Calculated properties

Compound; Space group; Functional; Result
monoclinic MgSe4V2; C2/m; rMS-RPBEl; D(E) averaged from about 0.2 eV below to about 0.2 eV above E_F 0.455 states/eV per atom
ScZrPSe; R3m; SCAN+rVV10; "D(E) averaged from about 0.2 eV below to about 0.2 eV above E_F 0.279 states/eV per atom; avg. Fermi velocity v_F 3.355 10⁵ m/s"